First-principles data

At the a learned potential, at 300 K with vibrations, on a structure that the potential relaxed and DFT didn't level, LiBeTiF7 (P213) shows a volume at 300 K with vibrations by a learned potential of 14.25 Å³ per atom.